Compound & Symmetry & Case & Method & Calculated smallest direct gap [eV] & Energy relative to the unstrained cell [meV/atom] & Mean in-plane stress, positive in tension [GPa] \\
\hline
MgCdSi2P4 & I-4 & +1.2% biaxial strain in the (001) plane & HISS & 2.264 & 1.962 & 1.245 \\